Simulation summary

r²SCAN predicts that Dy5Ni2Sb (I4/mcm) has a superconducting gap without 4f moments of 0.28 meV, a gap spread without 4f moments of 52 %, a London penetration depth without 4f moments of 120 nm, a coherence length without 4f moments of 99 nm, a Sommerfeld coefficient with phonon enhancement of 25 mJ/(K² mol of formula units) and a states of both spins at Fermi level of 0.76 per eV per atom.
GGA-PBEsol gives CaPbCdO2ICl (Cm) a longitudinal speed of sound in a polycrystal of 3.158 km/s, a transverse speed of sound in a polycrystal of 1.684 km/s and an elastic Debye temperature of 198.4 K.
r2SCAN+rVV10 gives Ba2TiSe4 (I4/mmm) an elastic constant (C11) of 99.6 GPa, an elastic constant (C12) of 35.1 GPa, an elastic constant (C13) of 30.4 GPa, an elastic constant (C33) of 100 GPa, an elastic constant (C44) of 19.7 GPa and an elastic constant (C66) of 28.2 GPa.
r2SCAN+U+rVV10 gives TlMnCrCl6 (P312) an electron mass (in the ab plane) of 2.9 m_e and an electron mass (along c) of 2.0 m_e.
r²SCAN gives NpAm4O10 (I4/mmm) a colour CIELAB (L*) of 34 and a colour CIELAB (b*) of -11.
r²SCAN gives CuInAlGa3O8 (R3m) a density of 6.079 g/cm³, a mean distance to the nearest neighbour of 1.960 Å, a lattice constant a of 5.998 Å, a lattice constant c of 14.27 Å, a mean distance from Al to its 6 nearest neighbours of 1.923 Å and a mean distance from Ga to its 6 nearest neighbours of 2.000 Å.
HSE gives dicadmium stannate (C2/m) a lowest optical phonon at the zone centre (negative if imaginary) of 81.18 cm⁻¹.
r2SCAN+U+rVV10 predicts that a neutral Co monovacancy in Cs3CoBr5 (I4/mcm) (Co-rich) has a change of net moment of -1 μB.